Simulation summary

C22H12N4 [P-1] / r2SCAN+SOC / magnitude of the valence-band spin splitting: 0.00 meV / valence-band spin-splitting coefficient α: 0.00 eV Å / spin splitting Δ$_{CB}$: 0.00 meV / CB spin-splitting coefficient α: 0.00 eV Å
Fe3B [Pnma] / PBEsol+DMFT / largest persistent d-electron local moment in the paramagnet: 1.248 μ_B / largest instantaneous d-electron local moment: 2.102 μ_B / quasiparticle mass renormalization: 2.339
cubic ScZrPdAu [F-43m] / DFT (r2SCAN) / DOS(E$_{F}$) (with SOC): 0.83 per eV per atom
amorphous Si58N30H12 at 2.165 g/cm³ / r2SCAN+rVV10 (remark: a learned potential made the glass) / modulus of elasticity: 107.086 GPa / mean coordination: 3.597 / mean nearest-neighbour bond distance: 2.031 Å / energy of formation from the elements: -0.386 eV atom⁻¹ / pressure: -3.884 GPa
orthorhombic LiBF$_{4}$·H$_{2}$O [Pnna] / DFT (r2SCAN) (remark: has imaginary modes) / frequency of the most unstable phonon mode: -22 cm⁻¹ / phonon cutoff frequency: 3773 cm⁻¹ / maximum ω$_{LO}$(Γ): 3773 cm⁻¹
tetragonal CaCrRuP$_{2}$ [I-4m2] / DFT (r2SCAN) / calcium 3d density of states at the Fermi energy per eV per calcium atom: 0.19 / chromium 3d density of states at the Fermi energy per eV per chromium atom: 0.35 / ruthenium 4d density of states at the Fermi energy per eV per ruthenium atom: 0.39 / phosphorus 3p density of states at the Fermi energy per eV per phosphorus atom: 0.12
amorphous Zn51Sn28Ga21 oxide / r2SCAN+rVV10 (remark: a learned potential made the glass; this method failed its lab check; its conductivities tend to be low) / κ$_{AF}$(600 K): 0.921 W m⁻¹ K⁻¹
triclinic Ag$_{14}$Mn$_{2}$Te$_{9}$ [P-1] / r2SCAN+rVV10 / convex hull distance ΔE$_{hull}$: 51 meV per atom / cohesive energy (E$_{coh}$): 3.06 eV atom⁻¹ / mass per unit volume: 7.31 g/cc / formation energy per atom including spin-orbit coupling: -0.101 eV atom⁻¹
tetragonal Sc$_{2}$RuAg$_{3}$ [P4/mmm] / DFT (r2SCAN) / DOS at E$_{F}$: 0.34 per eV per atom
triclinic CeHf$_{3}$O$_{8}$ [P1], gadolinium replacing cerium / r2SCAN with HSE06 band edges / number of unpaired non-4f electrons (q = +1): 0.00 / number of unpaired non-4f electrons (q = 0): 1 / number of unpaired non-4f electrons (q = -1): 0.00
orthorhombic Nb$_{2}$Rh$_{5}$Ga [Pbam] / DFT (r2SCAN) / volume-normalised absorption cross-section of a small spherical particle in water over 400–700 nm: 6.0 μm²/μm³ / volume-normalised absorption cross-section of a small spherical particle in water over 700–1350 nm: 2.5 μm²/μm³
CaMnO<sub>12</sub>P<sub>4</sub> [#15], at a temperature of 300 K / r2SCAN+U / cubic-to-harmonic force ratio in percent at classical thermal displacements: 13 / percentage contribution of four-phonon processes to the scattering of heat-carrying phonons: 33
tetragonal DyMnSb$_{2}$ [P4/nmm] / hybrid DFT (HSE06) / computed electronic band gap: 0.00 eV
monoclinic Nb$_{4}$VCrC$_{2}$N$_{4}$ [Cm], biaxial ε$_{∥}$ = -1.5%, (100) plane / hybrid DFT (HSE06) / density of states within about 0.4 eV of the Fermi energy: 0.258 states/eV per atom / energy difference ΔE with respect to the unstrained lattice: 10.67 meV per atom / average in-plane normal stress (+ tensile, − compressive): -11.63 GPa
FeHfSbO6 [P42nm] / r2SCAN+U / C11: 271 GPa / C12: 179 GPa / C13: 148 GPa / C33: 431 GPa / C44: 103 GPa / C66: 202 GPa
orthorhombic Sc$_{2}$TiS$_{4}$ [Cmmm] / DFT (PBEsol) / min. optical phonon freq. at Γ (imag. as negative): 117.7 cm⁻¹ / dimensionless electron–phonon coupling λ$_{el}$-ph: 0.479 / mean free path l$_{e}$ of conduction electrons at 300 K: 3.421 nm
hexagonal NbFe$_{6}$P$_{4}$ [P-6m2] / DFT (r2SCAN) / DOS at E$_{F}$: 0.25 per eV per atom
MgZr8 [I4/mmm] / DFT (r2SCAN) / bare intraband plasma frequency ħω_p: 2.69 eV / minimum Drude plasma frequency over polarization directions: 2.42 eV / lowest plasmon energy ħω_pl: 15.97 eV / Q$_{LSP}$ (−ε′/ε″) at 633 nm: 0.24 / opaque-surface solar absorptance α$_{sol}$: 36 % / light transmittance τ$_{v}$ of a 10 nm layer: 22 %
orthorhombic Ga$_{2}$AlP$_{3}$ [C222] / hybrid DFT (HSE06) / computed lowest direct band-gap energy E$_{dir}$: 2.328 eV
(311) cubic Ta$_{8}$CN$_{7}$ surface [Fm-3m], outermost layer a half-occupied layer of N, subsurface a half-occupied layer of Ta, CN$_{2}$ (out of CN$_{3}$) and 4 Ta / DFT (r2SCAN) / E$_{vac}$ − E$_{F}$: 4.13 eV
In3AlO6 [R-3], interstitial Li / a hydrogen-like model (on r2SCAN's band mass) (remark: a hydrogen-like estimate) / donor ionization energy: 0.03 eV / depth of the deepest CTL from the closest band edge: 0.03 eV
trigonal Nb$_{6}$Mn$_{6}$BeSi$_{3}$BP [P3] / DFT (r2SCAN) / maximum local magnetic moment: 2.83 μ_B / saturation magnetisation μ_0M_s: 0.00 T / abs(P(E$_{F}$)): 0.00 % / energy gain of the FM state over the most stable alternative spin configuration: -43 meV per magnetic atom
PbVI4 [C2/m] / r2SCAN+U+rVV10 / electron effective mass at 12° from the normal to the ab plane: 0.99 m0 / electron m* (∥ b): 1.9 m0 / m$_{e}$* at 12° from a: 2.7 m0
tetragonal Ti$_{3}$RuCd$_{2}$ [P4/mmm] / PET-OMat-S (machine-learned potential) / shear modulus (VRH average): 44.04 GPa / Hill-averaged Young's modulus: 116.8 GPa / C11: 200.7 GPa / C12: 67.11 GPa / C13: 96.27 GPa / C33: 113.6 GPa
ramsdellite TiO$_{2}$ [Pnma], at p = 5 GPa / hybrid DFT (HSE06) / computed electronic band gap: 4.23 eV [expt.: TiO2 (phase not stated) at ambient pressure: band gap 3.2 eV (bulk)]
monoclinic Na$_{3}$Fe$_{2}$SnO$_{6}$ [C2] / r2SCAN+U / electron density-of-states effective mass: 15 m0 / 300 K effective density of conduction-band states N$_{C}$: 1.4e+21 cm⁻³ / energy of the next same-spin conduction band above the lowest conduction band: 0.04 eV / m*$_{DOS}$,h: 36 m0 / valence-band effective DOS at 300 K: 5.5e+21 cm⁻³ / ΔE to next VB (same spin): 0.94 eV
triclinic GaC$_{4}$N$_{2}$H$_{4}$I$_{3}$ [P-1] / r2SCAN+rVV10 / C–H nearest-neighbor distance: 1.08 Å / C–N nearest-neighbor distance: 1.33 Å / Ga–N nearest-neighbor distance: 2.03 Å / Ga–I nearest-neighbor distance: 2.52 Å
NaMg3Al6Si6O18(BO3)3(OH)4 [R3m] / DFT (r2SCAN) / highest electromechanical coupling k² in the thickness-shear mode: 1.8 % / largest thin-film piezoelectric coefficient e$_{31}$,f: 0.16 C m⁻² / largest energy harvesting figure of merit e$_{31}$,f²/ε: 0.48 GPa
orthorhombic Y$_{2}$IrAuIn$_{4}$ [Amm2] / DFT (r2SCAN) / reflectance at 450 nm: 50 % / reflectance at 550 nm: 53 % / reflectance at 633 nm: 56 % / reflectance at 650 nm: 56 %
monoclinic BaAu$_{2}$GeSe$_{2}$S$_{2}$ [C2] / HSE06+SOC / thermopower S (undoped, T = 900 K): -71 uV/K
Ti2MnIr2CuAl2 [P-4m2] / DFT (r2SCAN) (remark: metallic, and in good metals electrons carry most of the heat) / B/G: 1.93 / longitudinal sound velocity v$_{L}$: 5.98 km s⁻¹ / sound velocity v$_{T}$ (shear mode): 3.31 km s⁻¹ / average sound velocity: 3.69 km s⁻¹ / Debye temp.: 460 K / minimum phonon thermal conductivity: 1.2 W m⁻¹ K⁻¹
orthorhombic Ca$_{2}$Sb$_{2}$O$_{7}$ [Imma], hole carriers / HSE06+SOC / thermoelectric power (TEP) at 300 K with doping of 1e+18 per cubic centimetre: 670 uV/K / thermoelectric power (TEP) at 300 K with doping of 1e+19 per cubic centimetre: 472 uV/K / thermoelectric power (TEP) at 300 K with doping of 1e+20 per cubic centimetre: 279 uV/K / thermoelectric power (TEP) at 300 K with doping of 1e+21 per cubic centimetre: 113 uV/K